CdSnPAs in R3m | r2SCAN+D3(BJ)-ATM | unit-cell volume (hexagonal axes) 321.6 Å³ | number of formula units Z 3
kagome Fe<sub>3</sub>Sn<sub>2</sub> | DFT-r2SCAN | unit cell volume (hexagonal axes) 494.4 Å³ | number of atoms in the cell 30
BeCdHg<sub>3</sub>S<sub>5</sub> in R3m | DFT-HSE06 | unit cell volume (hexagonal axes) 703.2 Å³ | number of formula units Z 3
VRh2Ni in P4/mmm | DFT-PBEsol | conventional cell volume (4 atoms) 49.90 Å³
CoPdGe2 in P21 | DFT (LDA) | conventional cell volume (8 atoms) 108.2 Å³
CrHfCN in R3m | SevenNet-l3i5 (machine-learned potential) (remark: not the ground state) | unit-cell volume (hexagonal axes) 126.4 Å³ | number of atoms in the cell 12 | volume per atom 10.54 Å³
CaScPt<sub>2</sub>Zn in I-4m2 | BEEF-vdW | cell volume V (Z = 2) 209.9 Å³
LiSn4Se8 in F-43m | r2SCAN+rVV10 | cell volume (Z = 4) 1336 Å³ | volume per atom 25.70 Å³
Na<sub>2</sub>TiMn<sub>2</sub>As<sub>2</sub>O<sub>2</sub> in I4/mmm | DFT-r2SCAN | volume of the unit cell 268.9 Å³ | number of atoms in the cell 18 | volume per atom 14.94 Å³
MgRh<sub>6</sub>GeAs<sub>3</sub> in P-6m2 | DFT-r2SCAN | volume of the conventional unit cell (Z = 1) 166.1 Å³
Au<sub>3</sub>TeSe<sub>3</sub>Br in R3m | DFT-r2SCAN | cell volume (hexagonal axes, 24 atoms) 680.2 Å³
In<sub>4</sub>AlGaSe<sub>3</sub>S<sub>3</sub> in Cm | PBE+D3(BJ) | unit-cell volume 567.5 Å³ | number of formula units Z 2
Mo (molybdenum) in Im-3m | SevenNet-l3i5 (machine-learned potential) | unit cell volume 31.90 Å³ | number of atoms in the cell 2
stannite-type Zn<sub>2</sub>CuGaSe<sub>4</sub> | PET-OMAD-S (machine-learned potential) | unit cell volume (16 atoms) 350.6 Å³
CaNi<sub>3</sub> in R-3m | DFT-r2SCAN | conventional cell volume (hexagonal axes) 511.0 Å³ | number of atoms in the cell 36 | volume per atom 14.19 Å³
ThGa<sub>12</sub> in Fm-3m | AM05 | cell volume 1135 Å³ | number of formula units Z 4
AgNiCoO<sub>4</sub> in P-1 | DFT-r2SCAN | unit cell volume 154.8 Å³ | number of atoms in the cell 14 | volume per atom 11.06 Å³
Fe<sub>2</sub>Co<sub>3</sub>Ag<sub>3</sub> in P4mm | DFT-PBEsol | unit-cell volume (Z = 1) 104.9 Å³ | volume per atom 13.11 Å³
LiMnSe<sub>2</sub> in P-31m | DFT-r2SCAN | conventional cell volume (Z = 3) 219.2 Å³
Al2Cu in P4/mmm | DFT-PBEsol | conventional cell volume 47.58 Å³ | number of atoms in the cell 3
ScCrReB<sub>6</sub> in Pmma | DFT-PBE | cell volume V 164.0 Å³ | number of atoms in the cell 18
CuNiSnSe4 in Imma | DFT-PBEsol | cell volume V (Z = 4) 577.5 Å³
Au<sub>2</sub>CdSiSe<sub>4</sub> in I-42m | MS0 | cell volume 398.7 Å³ | number of atoms in the cell 16
gamma-germanium(IV) nitride | DFT-r2SCAN | volume of the unit cell (56 atoms) 554.5 Å³
MoNbAl<sub>4</sub> in P2 | DFT-PBE | conventional cell volume 291.9 Å³ | number of atoms in the cell 18
CuPdPuO<sub>6</sub> in P-1 | r2SCAN+U | conventional cell volume 214.2 Å³ | number of formula units Z 2
Sr<sub>2</sub>Ti<sub>3</sub>O<sub>8</sub> in C2/m | r2SCAN+U | unit cell volume 307.6 Å³ | number of formula units Z 2
CsCuVF<sub>6</sub> in C2/c | PBE+U | volume of the conventional unit cell 598.7 Å³ | number of formula units Z 4 | volume per atom 16.63 Å³
CuFeHf<sub>2</sub>O<sub>6</sub> in Pc | r2SCAN+U | cell volume V (80 atoms) 951.2 Å³
Cd<sub>2</sub>Hg<sub>2</sub>STe<sub>3</sub> in P3m1 | DFT-r2SCAN | conventional cell volume 263.5 Å³ | number of formula units Z 1
CaCu<sub>2</sub>SiSe<sub>3</sub>Te in Cm | DFT-HSE06 | cell volume V 394.6 Å³ | number of atoms in the cell 16 | volume per atom 24.66 Å³
MnHBr<sub>4</sub> in P-1 | r2SCAN+U+rVV10 | cell volume (Z = 2) 303.0 Å³ | volume per atom 25.25 Å³